Q: What does r2SCAN meta-GGA give for L10 MnPt?
A: The M$_{tot}$ per f.u. is 0.00 Bohr magnetons.

Task: estimate the DFT-LDA result for NiIr$_3$ (space group Pm$\bar{3}$m, #221).
Answer: total magnetic moment 1.25 μB per formula unit